r2SCAN gives CaZrSe3 (Pnma) a unit cell volume of 505.8 Å³, a number of formula units Z of 4 and a volume per atom of 25.29 Å³.

PET-OMAD-S (machine-learned potential) gives PbCd5Se6 (#156) a unit cell volume (Z = 1) of 355.9 Å³.

r²SCAN+D4 gives Bi2HgO4 (C2/m) a unit cell volume (Z = 2) of 240.7 Å³.

r2SCAN gives face-centered cubic Ag a unit cell volume (4 atoms) of 69.27 Å³.

r²SCANh predicts that orthorhombic perovskite BiInO3 (#33) has a unit cell volume of 281.0 Å³ and a number of atoms in the cell of 20.

LDA predicts that Ge2Sb4S3Te5 (#6) has a unit cell volume (14 atoms) of 375.1 Å³.

MACE-MPA-0 (machine-learned potential) gives Heusler ZrNi2Al a unit cell volume (Z = 4) of 230.2 Å³.

r2SCAN gives SnZn2O3 (P3m1) a unit cell volume of 82.46 Å³ and a number of formula units Z of 1.

HSE06 gives Rb2Na2SeTe (#99) a unit cell volume of 206.5 Å³ and a number of formula units Z of 1.

PBEsol predicts that RbNdO2 (#166) has a unit cell volume (hexagonal axes) of 215.2 Å³, a number of formula units Z of 3 and a volume per atom of 17.93 Å³.

HSE06 predicts that V2Se5 (#15) (remark: doubtful) has a unit cell volume (Z = 4) of 609.2 Å³.

LDA gives SnZnS2 (#166) a unit cell volume (hexagonal axes) of 555.0 Å³ and a number of atoms in the cell of 24.

r²SCAN+rVV10 gives GeCl2 (#15) a unit cell volume (12 atoms) of 315.8 Å³ and a volume per atom of 26.32 Å³.

AM05 gives AlN (#225) a unit cell volume of 66.05 Å³ and a number of atoms in the cell of 8.

PBE predicts that MgCuZn4O6 (#156) has a unit cell volume of 147.2 Å³ and a number of formula units Z of 1.

PBEsol predicts that CdBr3 (#5) has a unit cell volume (16 atoms) of 562.6 Å³ and a volume per atom of 35.16 Å³.

r2SCAN predicts that KGaH (#12) has a unit cell volume of 259.7 Å³ and a number of formula units Z of 4.

HSE06 gives B2 NiMn a unit cell volume of 25.91 Å³ and a number of atoms in the cell of 2.

r²SCAN+rVV10 gives LiGa2AsTe2 (I-4m2) a unit cell volume of 320.6 Å³ and a number of atoms in the cell of 12.

HSE06 predicts that Ni2TaAl (Fm-3m) has a unit cell volume (Z = 4) of 208.8 Å³.

r2SCAN gives SrMg3SnN4 (#88) a unit cell volume (144 atoms) of 2028 Å³.

r2SCAN predicts that MgB4 (#62) has a unit cell volume of 177.2 Å³ and a number of formula units Z of 4.

r2SCAN predicts that WZrSiGe (#25) has a unit cell volume of 135.7 Å³, a number of formula units Z of 2 and a volume per atom of 16.96 Å³.

PBEsol predicts that ScZrZn4Ga2 (#187) has a unit cell volume of 130.8 Å³ and a number of atoms in the cell of 8.

r2SCAN gives Sb (#194) a unit cell volume of 54.20 Å³ and a number of atoms in the cell of 2.

HSE12s predicts that SrHg2Ga2 (#139) has a unit cell volume of 245.2 Å³ and a number of formula units Z of 2.

PBEsol gives bcc Ba a unit cell volume of 116.9 Å³ and a number of atoms in the cell of 2.

PBEsol predicts that Hf2TiO6 (#164) has a unit cell volume of 90.75 Å³, a number of atoms in the cell of 9 and a volume per atom of 10.08 Å³.

PET-MAD-S 1.6 (machine-learned potential) predicts that Au5Ga2Pb2 (#12) has a unit cell volume of 386.6 Å³ and a number of atoms in the cell of 18.

PET-OMat-S+D3(BJ) (machine-learned potential) predicts that cubic perovskite RbMnF3 (remark: not the ground state) has a unit cell volume (Z = 1) of 78.60 Å³.

r2SCAN gives GaAl5P5Sb (P3m1) a unit cell volume of 261.9 Å³ and a number of formula units Z of 1.

optB88-vdW predicts that ordered W0.5Mo0.5S3 (#123) has a unit cell volume of 205.3 Å³ and a number of atoms in the cell of 8.